Compound & Space group & System & Method & Remark & Association energy for (Al_Hf–Ta_Hf) (q = +2) from Al_Hf (q = +1) + Ta_Hf (q = +1) (positive = bound) [eV] \\
\hline
HfO2 & Pca21 & Al on Hf's site next to Ta on Hf's site & HSE06 & the host may rearrange around Al_Hf(+1) & 0.15 \\